When intermetallic Pd5Bi4 in No. 87 is calculated with r2SCAN, the field gradient Vzz (Bi) is -28.3 ×10²¹ V/m², the field gradient's asymmetry (Bi) is 0.67, the quadrupole coupling size (Bi) is 289 MHz and the highest NQR line (Bi) is 46.4 MHz.
When intermetallic Ni2CuMg3 in No. 164 is calculated with PBEsol+DMFT, the calculated band gap is 0.0 eV.
We ran HSE06 on intermetallic CaCu2In in No. 123 (remark: without LO-TO splitting) and found that its highest zone-center phonon is 217 cm⁻¹.
We ran HSE06 on Pb2ZnSTe2 in I4/mmm (on the lattice of Pb2CdSTe2) and found that its calculated band gap is 0.7 eV.
When ordered RbZnP0.5As0.5 in No. 187 is calculated with PBEsol, the formation energy is -0.4 eV per atom.
We ran HSE06 on C9H11AlN2 in No. 12 and found that its calculated least direct gap is 3.95 eV and its calculated band gap with spin-orbit coupling is 3.84 eV.
We ran r2SCAN with HSE06 band edges on a Bi self-interstitial (Bi_i) in antiperovskite Mg3BiN (remark: further charges may be stable) and found that its zero phonon line (hole capture at charge +2) is 0.76 eV, its relaxation energy (hole capture at charge +2) is 0.26 eV, its mean phonon energy (hole capture at charge +2) is 38 meV, its lower bound on the Huang Rhys factor (hole capture at charge +2) is 6.9, its classical barrier to nonradiative capture (hole capture at charge +2) is 0.24 eV and its emission peak if radiative (hole capture at charge +2) is 0.50 eV.
When MgGeAsP in No. 24 (light: 520, lifetime: 1, gap: HSE06, bands: semilocal) is calculated with HSE06, with r2SCAN's spin-orbit correction, the calculated band gap in the cell is 1.91 eV.
We ran HSE06 on ordered SrAuAs0.75P0.25 in No. 44 ((001)-plane biaxial strain: -1.5%, cell clamped out of plane) (remark: without LO-TO splitting) and found that its highest zone-center phonon is 310 cm⁻¹.
We ran r2SCAN on ScB12 on N-terminated diamond(111) and found that its interface energy is 0.91 J/m².
When Ba3YAl2O8 (barium yttrium aluminum oxide) in No. 13 is calculated with r2SCAN, the energy above hull is 64 meV/atom, the cohesive energy is 6.02 eV/atom and the density is 5.10 g/cm³.
We ran r2SCAN on a (0001) slab of CoPdSb2 (cobalt palladium antimonide) in No. 164 (outermost layer Sb, subsurface Co) and found that its work function is 4.6 eV.